First-principles data

In$_{3}$P$_{2}$As [P3m1, no. 156] by PBEsol -> conventional cell volume 157.7 Å³, number of formula units Z 1
ordered WSe$_{1.5}$S$_{0.5}$ [R3m, no. 160] by r²SCAN+D3(BJ) -> unit-cell volume (hexagonal axes) 717.7 Å³, number of atoms in the cell 36